DFT results

Formula & Symmetry & Case & Method & Remark & Result \\
\hline
ZnNi7Sb2As2 & I4/mmm & - & DFT (r2SCAN) & - & calculated SOC-corrected band gap 0.00 eV \\
Ta4WMn5 & P4/mmm & - & DFT (r2SCAN) & - & Ta 5d PDOS per atom integrated over occupied states 4.0; normalized first moment of the occupied Ta 5d projected density of states about EF -3.11 eV; W 5d PDOS per atom integrated over occupied states 4.9; normalized first moment of the occupied W 5d projected density of states about EF -3.64 eV; Mn 3d PDOS per atom integrated over occupied states 6.0; normalized first moment of the occupied Mn 3d projected density of states about EF -2.28 eV \\
Cr2IrSbO8 & Cmmm & -0.75% strain applied along the [001] axis & DFT (r2SCAN) & doubtful & maximum first-shell bond length around chromium 1.970 Å; ⟨ε⊥⟩ 0.231 % \\
Be2AsN3 & Cmc2_1 & - & DFT (r2SCAN) & - & V/N 8.6 Å³ per atom \\
RuFeP4 & P2/m & (110) surface, 12.2 Å film & DFT-PBEsol & - & WF 4.99 eV \\
HgF & I4/mmm & - & rVV10 & - & calculated bandgap energy 1.23 eV \\
PbSnSb2O4ICl & Amm2 & 1:1 superlattice & MS2 & - & conduction-band effective mass 0.49 m₀ \\
Sr2AlSbTe5 & Cmc21 & - & r2SCAN+rVV10 & - & conduction-band effective mass 0.43 m₀ \\
Pd3MnLa2Sb4 & P-4m2 & - & DFT (r2SCAN) & - & theoretical density 8.15 g/cm3 \\
NpSc2Cs2S6 & C2/m & - & r2SCAN+rVV10 & - & energy above the hull (EAH) 0.0 meV atom⁻¹; cohesive energy (E_coh) 5.03 eV/atom; theoretical density 4.15 g/cm3; formation energy with SOC -1.999 eV/atom \\
orthorhombic AlInN2 (010) [wurtzite (10-10)] deposited on orthorhombic BaPdS2 (110) & - & - & r2SCAN+rVV10 with HSE06 band edges & - & VBO (AlInN2 − BaPdS2) -0.774 eV; CBO (AlInN2 − BaPdS2) 0.538 eV \\
ordered ZnIn0.5Al1.5O4 & R-3m & - & DFT-PBEsol & - & bulk modulus B 181 GPa \\